Simulation summary

| Formula | Space group | Case | Theory | Remark | Result |
|---|---|---|---|---|---|
| Sr2(CN2)F2 | P-3m1, no. 164 | hole carriers | r2SCAN + SOC | The holes are so heavy that they may hop rather than move in bands, which the calculation assumes | Seebeck coefficient at 600 K (doping 1e+18 per cm³) 896 μV/K; Seebeck coefficient at 600 K (doping 1e+19 per cm³) 697 μV/K; Seebeck coefficient at 600 K (doping 1e+20 per cm³) 499 μV/K; Seebeck coefficient at 600 K (doping 1e+21 per cm³) 299 μV/K |
| Ag2HgGeTe3S | Cm, no. 8 | hole carriers | HSE06 + SOC | - | Seebeck coefficient at 600 K (doping 1e+18 per cm³) 512 μV/K; Seebeck coefficient at 600 K (doping 1e+19 per cm³) 326 μV/K; Seebeck coefficient at 600 K (doping 1e+20 per cm³) 181 μV/K; Seebeck coefficient at 600 K (doping 1e+21 per cm³) 86 μV/K |
| Ba(OCN)I | Pnma, no. 62 | electron transport | r2SCAN + SOC | - | Seebeck coefficient at 600 K (doping 1e+18 per cm³) -591 μV/K; Seebeck coefficient at 600 K (doping 1e+19 per cm³) -394 μV/K; Seebeck coefficient at 600 K (doping 1e+20 per cm³) -213 μV/K; Seebeck coefficient at 600 K (doping 1e+21 per cm³) -100 μV/K |
| scandium(III) iodide (ScI3) | R-3, no. 148 | electron transport | HSE06 + SOC | - | Seebeck coefficient at 600 K (doping 1e+18 per cm³) -784 μV/K; Seebeck coefficient at 600 K (doping 1e+19 per cm³) -585 μV/K; Seebeck coefficient at 600 K (doping 1e+20 per cm³) -387 μV/K; Seebeck coefficient at 600 K (doping 1e+21 per cm³) -188 μV/K |
| P2TeSe6 | R3, no. 146 | hole carriers | r2SCAN + SOC | The undoped crystal's own electrons and holes change the coefficient by 10 μV/K or more up to 10¹⁸ per cm³ at 900 K, and the second set's often at heavier doping and lower temperature too. Those values hang on the gap, and on giving electrons and holes the same relaxation time. r2SCAN usually makes a gap too narrow. HSE06 gives these bands a gap of 1.58 eV | Seebeck coefficient at 600 K (doping 1e+18 per cm³) 734 μV/K; Seebeck coefficient at 600 K (doping 1e+19 per cm³) 535 μV/K; Seebeck coefficient at 600 K (doping 1e+20 per cm³) 338 μV/K; Seebeck coefficient at 600 K (doping 1e+21 per cm³) 146 μV/K |
| BaSr3Ge2 | Pmc21 | electrons | r2SCAN + SOC | The undoped crystal's own electrons and holes change the coefficient by 10 μV/K or more up to 10¹⁸ per cm³ at 600 K and up to 10¹⁹ at 900 K, and the second set's often at heavier doping and lower temperature too. Those values hang on the gap, and on giving electrons and holes the same relaxation time. r2SCAN usually makes a gap too narrow. HSE06 gives these bands a gap of 0.54 eV | Seebeck coefficient at 600 K (doping 1e+18 per cm³) -281 μV/K; Seebeck coefficient at 600 K (doping 1e+19 per cm³) -231 μV/K; Seebeck coefficient at 600 K (doping 1e+20 per cm³) -94 μV/K; Seebeck coefficient at 600 K (doping 1e+21 per cm³) -64 μV/K |
| LiYGa4 | P-6m2, no. 187 | electron transport | HSE06 + SOC | - | Seebeck coefficient at 600 K (doping 1e+18 per cm³) -25 μV/K; Seebeck coefficient at 600 K (doping 1e+19 per cm³) -26 μV/K; Seebeck coefficient at 600 K (doping 1e+20 per cm³) -29 μV/K; Seebeck coefficient at 600 K (doping 1e+21 per cm³) -48 μV/K |
| strontium zinc tungstate (Sr2ZnWO6) | Fm-3m, no. 225 | hole carriers | HSE06 + SOC | - | Seebeck coefficient at 600 K (doping 1e+18 per cm³) 784 μV/K; Seebeck coefficient at 600 K (doping 1e+19 per cm³) 586 μV/K; Seebeck coefficient at 600 K (doping 1e+20 per cm³) 390 μV/K; Seebeck coefficient at 600 K (doping 1e+21 per cm³) 205 μV/K |
| BaGa2H2 | P-3m1, no. 164 | electron transport | r2SCAN + SOC | The undoped crystal's own electrons and holes change the coefficient by 10 μV/K or more up to 10²⁰ per cm³ at 300 K, up to 10²⁰ at 600 K and up to 10²⁰ at 900 K, and the second set's often at heavier doping and lower temperature too. Those values hang on the overlap, and on giving electrons and holes the same relaxation time. r2SCAN can close a real gap. HSE06 gives these bands no gap | Seebeck coefficient at 600 K (doping 1e+18 per cm³) -25 μV/K; Seebeck coefficient at 600 K (doping 1e+19 per cm³) -26 μV/K; Seebeck coefficient at 600 K (doping 1e+20 per cm³) -37 μV/K; Seebeck coefficient at 600 K (doping 1e+21 per cm³) -47 μV/K |
| Hf2FePdSb2 | I-42d, no. 122 | hole carriers | r2SCAN + SOC | The undoped crystal's own electrons and holes change the coefficient by 10 μV/K or more up to 10¹⁹ per cm³ at 900 K, and the second set's often at heavier doping and lower temperature too. Those values hang on the gap, and on giving electrons and holes the same relaxation time. HSE06 gives these bands a gap of 1.20 eV | Seebeck coefficient at 600 K (doping 1e+18 per cm³) 792 μV/K; Seebeck coefficient at 600 K (doping 1e+19 per cm³) 598 μV/K; Seebeck coefficient at 600 K (doping 1e+20 per cm³) 400 μV/K; Seebeck coefficient at 600 K (doping 1e+21 per cm³) 209 μV/K |
| gamma-lithium beryllium silicate | - | electron transport | HSE06 + SOC | - | Seebeck coefficient at 600 K (doping 1e+18 per cm³) -511 μV/K; Seebeck coefficient at 600 K (doping 1e+19 per cm³) -315 μV/K; Seebeck coefficient at 600 K (doping 1e+20 per cm³) -137 μV/K |
| Ca3PbH2 | Cmcm, no. 63 | hole carriers | HSE06 + SOC | - | Seebeck coefficient at 600 K (doping 1e+18 per cm³) -3 μV/K; Seebeck coefficient at 600 K (doping 1e+19 per cm³) 263 μV/K; Seebeck coefficient at 600 K (doping 1e+20 per cm³) 146 μV/K; Seebeck coefficient at 600 K (doping 1e+21 per cm³) 85 μV/K |